Calculated properties

Formula	Space group	Functional	Result
Sc4OSe5	C2/m	r²SCAN+rVV10	cell volume (Z = 2) 451.0 Å³; volume per atom 22.55 Å³
high-pressure rhombohedral KO3Cl	-	PBEsol	cell volume (hexagonal axes) 243.5 Å³; number of formula units Z 3; volume per atom 16.23 Å³
Ba2Ag4PbS5	R-3m	HSE06	cell volume (hexagonal axes) 894.6 Å³; number of atoms in the cell 36
tetragonal Hf2TiSiO8	I-4m2	MACE-MPA-0 (machine-learned potential)	cell volume 281.7 Å³; number of atoms in the cell 24; volume per atom 11.74 Å³
CuVMo3S8	Pnma	r2SCAN	cell volume 923.5 Å³; number of atoms in the cell 52
hexagonal ordered CoGa0.5Al2.5	P-6m2	PBE	cell volume (8 atoms) 113.2 Å³
Ag2CdSiTe4	I-4	r2SCAN	cell volume 505.3 Å³; number of formula units Z 2; volume per atom 31.58 Å³
tetragonal MnNiP (manganese nickel phosphide)	P4/nmm	PBE	cell volume 70.50 Å³; number of atoms in the cell 6; volume per atom 11.75 Å³
orthorhombic Pd8Si (palladium silicide)	Pbcm	r2SCAN	cell volume (Z = 4) 532.4 Å³
wurtzite zinc telluride	-	r2SCAN	cell volume (4 atoms) 114.3 Å³
orthorhombic LiTi3N4 (lithium titanium nitride)	Cmmm	r2SCAN	cell volume 148.3 Å³; number of formula units Z 2
trigonal ZnCd2S3 (zinc cadmium sulfide)	P-3m1	r2SCAN	cell volume 113.3 Å³; number of atoms in the cell 6; volume per atom 18.89 Å³